Simulation summary

rhombohedral ScZr2Fe9 (space group R-3m)
functional: r2SCAN
quadrupole coupling size (Zr): 8.09 MHz
highest NQR line (Zr): 2.43 MHz

1T-hafnium disulfide
functional: r²SCAN+rVV10
lattice thermal conductivity along a at 300 K by the Boltzmann equation in r2SCAN: 18.95 W/(m K)
lattice thermal conductivity along b at 300 K by the Boltzmann equation in r2SCAN: 18.95 W/(m K)
lattice thermal conductivity along c at 300 K by the Boltzmann equation in r2SCAN: 2.96 W/(m K)
free path beyond which half of the heat is carried at 300 K by the Boltzmann equation in r2SCAN: 90.7 nm
mean lattice thermal conductivity with one isotope of each element at 300 K by the Boltzmann equation in r2SCAN: 13.71 W/(m K)
share of the heat-carrying phonons' scattering that is by four-phonon collisions at 300 K by the Boltzmann equation in r2SCAN: 6.0 %